DFT results

[HSE06] ordered Cs1.5K0.5AuAs0.5P0.5 (#6): calculated band gap = 1.44 eV
[PBEsol] ZrAu3 (Pmmn), -1.5% biaxial strain in the (010) plane: calculated band gap = 0.00 eV
[HSE06] RbAlP2S7 (#5): calculated band gap = 3.68 eV
[r2SCAN] Rh2CrSn (#139): calculated band gap = 0.00 eV
[DD-RSH-CAM] Ba2Ca2SiGeO8 (Pm): calculated band gap = 7.81 eV
[HSE06] AgSiF5 (#15): calculated band gap = 5.12 eV
[HSE06] (YxLa1−x)2O3 (x = 0.75) (#206), disordered solid solution: calculated band gap = 5.33 eV
[r2SCAN] Sc3SnO (P4/mbm): calculated band gap = 0.00 eV
[HSE06] Ag2PbGeS4 (#40): calculated band gap = 2.52 eV; vs lab value: band gap 1.68 eV (orthorhombic)
[HISS] UCo4Sn (#216), +1.5% [111] uniaxial strain: calculated band gap = 0.00 eV
[LDA] antifluorite lithium oxide, +2.4% (110) biaxial strain: calculated band gap = 4.83 eV; vs lab value: unstrained Li2O (Fm-3m): band gap 8.0 eV (single crystal)
[r2SCAN] BaSn4 (#139): calculated band gap = 0.00 eV
[r²SCAN+rVV10] Sr2Bi2S5 (#164): calculated band gap = 1.40 eV
[HSE06] YCdAsO (#129): calculated band gap = 1.54 eV
[HSE06+D3(BJ)] C3H9ISn (#11), under an applied pressure of 4.5 GPa (remark: doubtful: the cell isn't fully relaxed): calculated band gap = 4.13 eV
[HSE06+D3] SrI2 (R-3m), sheet, 1 layer: calculated band gap = 5.35 eV
[OFR2] Nb2TaTiSi2 (#71): calculated band gap = 0.00 eV
[LC-ωPBE] bismuth oxyselenide (Bi2O2Se) (#139), based on the r2SCAN crystal structure: calculated band gap = 5.29 eV
[r2SCAN] Zr2Nb4C3 (#164): calculated band gap = 0.00 eV
[r²SCAN+U+rVV10] AgMn2I6 (#162): calculated band gap = 0.00 eV
[mTASK] RbBr2Cl(010) surface (#8), 10.2 Å slab: calculated band gap = 2.94 eV
[HSE06] ordered Sr0.5Ca0.5PbTe2 (#74), Imma configuration, 46% heteroatomic pairs: calculated band gap = 2.44 eV
[r2SCAN] NaZn(CO3)2 (#148): calculated band gap = 0.00 eV
[PBEsol+U] Ba2Cu2BiSbF2 (P4mm): calculated band gap = 0.00 eV